manganese tin chloride (Mn2SnCl6) [P-31m]
functional: r²SCAN+U+rVV10 shifted to the HSE06 gap
direct absorption edge (α = 1 μm⁻¹): 4.08 eV
computed onset–gap separation (E_onset − E_gap): 0.01 eV
direct absorption edge (α = 10 μm⁻¹): 4.20 eV
direct absorption coefficient at 589 nm: 0.00 per μm
ideal solar cell efficiency η (thickness L = 0.5 μm, direct absorption): 0.0 %

Sn3O2F2 [Pnma]
functional: r²SCAN+rVV10 shifted to the HSE06 gap
direct absorption edge (α = 1 μm⁻¹): 3.08 eV
computed onset–gap separation (E_onset − E_gap): 0.14 eV
direct absorption edge (α = 10 μm⁻¹): 3.32 eV
direct absorption coefficient at 589 nm: 0.00 per μm
ideal solar cell efficiency η (thickness L = 0.5 μm, direct absorption): 3.6 %

lithium actinium indium oxide (Li2AcInO4) [I-42m]
functional: r²SCAN shifted to the HSE06 gap
direct absorption edge (α = 1 μm⁻¹): 4.26 eV
computed onset–gap separation (E_onset − E_gap): 0.02 eV
direct absorption edge (α = 10 μm⁻¹): 4.89 eV
direct absorption coefficient at 589 nm: 0.00 per μm
ideal solar cell efficiency η (thickness L = 0.5 μm, direct absorption): 0.0 %

C8H12Cl3N5Os [C2/c]
functional: r²SCAN+rVV10 shifted to the HSE06 gap
direct absorption edge (α = 1 μm⁻¹): 3.32 eV
computed onset–gap separation (E_onset − E_gap): 0.03 eV
direct absorption coefficient at 589 nm: 0.00 per μm
ideal solar cell efficiency η (thickness L = 0.5 μm, direct absorption): 1.7 %

LiCdPSe4 [I-4]
functional: r²SCAN+rVV10 shifted to the HSE06 gap
direct absorption edge (α = 1 μm⁻¹): 3.19 eV
computed onset–gap separation (E_onset − E_gap): 0.43 eV
direct absorption edge (α = 10 μm⁻¹): 3.67 eV
direct absorption coefficient at 589 nm: 0.00 per μm
ideal solar cell efficiency η (thickness L = 0.5 μm, direct absorption): 2.5 %

C4H7N3O5S [Cc]
functional: r²SCAN+rVV10 shifted to the HSE06 gap
direct absorption edge (α = 1 μm⁻¹): 4.82 eV
computed onset–gap separation (E_onset − E_gap): 0.02 eV
direct absorption edge (α = 10 μm⁻¹): 4.82 eV
direct absorption coefficient at 589 nm: 0.00 per μm
ideal solar cell efficiency η (thickness L = 0.5 μm, direct absorption): 0.0 %

sodium calcium lead fluoride (Na2CaPbF6) [R3]
functional: r²SCAN shifted to the HSE06 gap+SOC
direct absorption edge (α = 1 μm⁻¹): 5.79 eV
computed onset–gap separation (E_onset − E_gap): 0.01 eV
direct absorption edge (α = 10 μm⁻¹): 5.91 eV
direct absorption coefficient at 589 nm: 0.00 per μm
ideal solar cell efficiency η (thickness L = 0.5 μm, direct absorption): 0.0 %

LaMoBO6 [P21/c]
functional: r²SCAN shifted to the HSE06 gap
direct absorption edge (α = 1 μm⁻¹): 5.39 eV
computed onset–gap separation (E_onset − E_gap): 0.28 eV
direct absorption edge (α = 10 μm⁻¹): 5.55 eV
direct absorption coefficient at 589 nm: 0.00 per μm
ideal solar cell efficiency η (thickness L = 0.5 μm, direct absorption): 0.0 %

Ba3P4O13 (barium tetraphosphate) [P1]
functional: r²SCAN shifted to the HSE06 gap
direct absorption edge (α = 1 μm⁻¹): 7.82 eV
computed onset–gap separation (E_onset − E_gap): 0.68 eV
direct absorption edge (α = 10 μm⁻¹): 8.60 eV
direct absorption coefficient at 589 nm: 0.00 per μm
ideal solar cell efficiency η (thickness L = 0.5 μm, direct absorption): 0.0 %

CaC2 (calcium carbide) [R-3m]
functional: r²SCAN shifted to the HSE06 gap
direct absorption edge (α = 1 μm⁻¹): 5.16 eV
computed onset–gap separation (E_onset − E_gap): 1.10 eV
direct absorption edge (α = 10 μm⁻¹): 5.23 eV
direct absorption coefficient at 589 nm: 0.00 per μm
ideal solar cell efficiency η (thickness L = 0.5 μm, direct absorption): 0.0 %

AgGe2O2(AsO4) [C2/c]
functional: r²SCAN shifted to the HSE06 gap
direct absorption edge (α = 1 μm⁻¹): 4.20 eV
computed onset–gap separation (E_onset − E_gap): 0.34 eV
direct absorption edge (α = 10 μm⁻¹): 4.71 eV
direct absorption coefficient at 589 nm: 0.00 per μm
ideal solar cell efficiency η (thickness L = 0.5 μm, direct absorption): 0.0 %

C16H11NO2 [P-1]
functional: r²SCAN+rVV10 shifted to the HSE06 gap
direct absorption edge (α = 1 μm⁻¹): 3.30 eV
computed onset–gap separation (E_onset − E_gap): 0.20 eV
direct absorption edge (α = 10 μm⁻¹): 3.43 eV
direct absorption coefficient at 589 nm: 0.00 per μm
ideal solar cell efficiency η (thickness L = 0.5 μm, direct absorption): 2.1 %